DFT results

Crystal  Space group  Method  Refractive index  Birefringence  measured
NiGeS  Pca21, #29  r²SCAN, of the electrons alone, at long wavelengths  5.042  0.127  -
NiC4N3  Fmmm, #69  r²SCAN, of the electrons alone, at long wavelengths  2.394  1.291  -
caesium tetrafluoroborate (CsBF4)  P4/nbm, #125  r²SCAN, of the electrons alone, at long wavelengths  1.374  0.004  CsBF4 (Pnma): refractive index = 1.36 (at 589 nm)
Al2ZnLi2O5  P21, #4  r²SCAN, of the electrons alone, at long wavelengths  1.705  0.029  -
CuScOS  P4/nmm  r²SCAN, of the electrons alone, at long wavelengths  2.784  0.156  -
GaBiO3  Pc, #7  r²SCAN, of the electrons alone  2.072  0.126  -
CaSiF6  R-3  r²SCAN, of the electrons alone, at long wavelengths  1.369  0.004  -
soda ash (Na2CO3)  Cc, #9  r²SCAN, of the electrons alone, at long wavelengths  1.507  0.142  Na2CO3 (phase not stated): refractive index = 1.535 (single listed value)
rubidium tantalate (RbTaO3)  Pm-3m, #221  r²SCAN, of the electrons alone, at long wavelengths  2.270  0.000  -
ReLuCaO6  P2, #3  r²SCAN, of the electrons alone, at long wavelengths  1.833  0.059  -
SrMgZn4P4  P-3m1  r²SCAN, of the electrons alone, at long wavelengths  3.177  0.041  -
alpha-boron trioxide  P3121, #152  r²SCAN, of the electrons alone, at long wavelengths  1.641  0.017  refractive index = 1.648 (hexagonal, at 589 nm), size of the birefringence = 0.033 (hexagonal)